DFT results

Crystal; Symmetry; Functional; Atomic volume [A^3/atom]
PuLa2S3; P-3m1; DFT-r2SCAN; 25
In4P3Bi; P-43m; DFT-r2SCAN; 29